rhombohedral magnesium tin bromide MgSnBr$_6$ in R-3 / G0W0+BSE / binding energy of the lowest zero-momentum exciton: 0.537 eV / energy of the first bright exciton: 2.535 eV
cubic sodium niobium oxide in Pm-3m / HSE06+BSE / binding energy of the lowest zero-momentum exciton: 0.301 eV / energy of the first bright exciton: 3.531 eV / refractive index n at 589 nm with electron-hole interaction: 2.499